At the r2SCAN level, BaAg₂Te₂ in I4/mmm, #139 shows a VRH shear modulus G of 14.91 GPa, an E_VRH of 40.08 GPa, a c11 of 76.48 GPa, a c12 of 19.03 GPa and a c13 of 30.04 GPa.
According to AM05+SOC, LiMgZrAu in F4̄3m, #216 has a formation energy from the elements of -0.39 eV atom⁻¹.
According to r2SCAN, Ba2IrO3 in Immm has a plasma frequency of 3.0 eV, an RMS Fermi speed of 0.48 ×10⁶ m/s, a density of states at the Fermi level for both spins of 0.27 per eV per atom, an electron–phonon mass-enhancement parameter λ of 0.08, a λtr of 0.11 and a λtr-weighted median phonon energy of 17 meV.
According to PBEsol+DMFT, MnCo₃Pd in Imm2, #44 has a maximum dynamically screened moment of a d shell in the paramagnetic state of 1.827 Bohr magnetons, a largest instantaneous d-shell magnetic moment of 2.680 Bohr magnetons and a QP mass enhancement of 2.439.
According to r2SCAN, NbPd₃ in Pmmn, #59 has a bulk modulus of 214 GPa.
At the HSE06 level, the Fᵢ defect in a-O-La-Al (20 at.% La and 20 at.% Al, balance O) (mean over sites) (remark: this method failed its lab check; a learned potential made the glass; the carrier often lies away from the defect) shows an acceptor ionization energy (-1/0) of 1.15 eV and a transition level ε(-1/0) measured down from the CBM of 4.12 eV.
At the rVV10 level, rhodium(III) bromide (RhBr₃) in C2/m, #12 (at 2 GPa) shows a lowest zone-center optical phonon frequency (negative if imaginary) of 72.58 cm^-1.
According to r2SCAN, sodium indate (NaInO₂) in R3m, #160 has a formation energy from the elements of -1.86 eV atom⁻¹.
At the r2SCAN+rVV10 level, C₂₄H₂₀Cl₂CuN₄O₄ in P1̄, #2 shows a 2p orbital population per N atom (occupied states) of 2.9, a mean energy of the filled nitrogen 2p states measured from the valence band edge of -6.17 eV, a 1s orbital population per H atom (occupied states) of 0.6, a mean energy of the filled hydrogen 1s states measured from the valence band edge of -6.39 eV, a 3d orbital population per Cu atom (occupied states) of 9.3 and a mean energy of the filled copper 3d states measured from the valence band edge of -2.26 eV.
At the PET-OMat-S (machine-learned potential) level, MoAlB₄ in P6/mmm, #191 (-1.6% uniaxial strain along [1-100]) (remark: without LO-TO splitting) shows a highest Γ-point phonon frequency of 991 cm^-1.
At the r2SCAN level, Na3Os2Sb5 in P21/c shows a formation energy from the elements of -0.05 eV atom⁻¹.
At the HSEsol level, PtNiGeSi in Pmm2 (at 7.5 GPa) shows a lowest zone-center optical phonon frequency (negative if imaginary) of 145.0 cm^-1.